{"compound": "Y2Pd12Si7", "space_group": "P-3", "method": "r2SCAN meta-GGA", "energy above hull [meV/atom]": 0.0, "cohesive energy [eV/atom]": 5.12, "states at Fermi level [per eV per atom]": 0.28, "unenhanced Sommerfeld coefficient [mJ/(mol K²)]": 13.9, "density [g/cm³]": 8.39}
{"compound": "Ti2MoGe2", "space_group": "P4/mbm", "method": "r2SCAN meta-GGA", "energy above hull [meV/atom]": 0.0, "cohesive energy [eV/atom]": 5.14, "states at Fermi level [per eV per atom]": 0.32, "unenhanced Sommerfeld coefficient [mJ/(mol K²)]": 3.80, "density [g/cm³]": 7.19}